Computed values

| Compound | Space group | Functional | Result |
|---|---|---|---|
| BaSr2Cd3O6 | C2 | GGA-PBEsol | volume of the conventional unit cell 430.1 Å³; number of atoms in the cell 24 |
| lanthanum nickel nitride LaNiN | No. 131 | GGA-PBE | volume of the unit cell 99.78 Å³; number of atoms in the cell 6; volume per atom 16.63 Å³ |
| Zr3Pd4Bi2As2 | I-42m | HISS | volume of the conventional unit cell 480.3 Å³; number of atoms in the cell 22 |
| PbMnCl6 | Pmma | LDA | volume of the conventional unit cell (16 atoms) 378.2 Å³ |
| TaNbC2 | P-6m2 | r²SCAN | unit cell volume 52.40 Å³; number of formula units Z 1; volume per atom 13.10 Å³ |
| ordered Mg0.2Cd0.4Zn0.4O | No. 20 | GGA-PBEsol | cell volume V (40 atoms) 538.4 Å³; volume per atom 13.46 Å³ |
| barium palladium germanide BaPdGe3 | No. 107 | r²SCAN | conventional cell volume 218.0 Å³; number of atoms in the cell 10; volume per atom 21.80 Å³ |
| NiTiO3 | R3c | r²SCAN+U | cell volume V (hexagonal axes, Z = 6) 303.3 Å³; volume per atom 10.11 Å³ |
| CoPTe | No. 14 | r²SCAN+rVV10 | unit cell volume 202.8 Å³; number of atoms in the cell 12 |
| indium gallium selenide InGaSe2 | No. 160 | PBE+D3(BJ) | cell volume V (hexagonal axes) 319.6 Å³; number of formula units Z 3 |
| Be | P63/mmc | LAK | conventional cell volume (2 atoms) 15.85 Å³; volume per atom 7.924 Å³ |
| GeGa2Te4 | R-3m | rVV10 | unit cell volume (hexagonal axes, 21 atoms) 600.2 Å³; volume per atom 28.58 Å³ |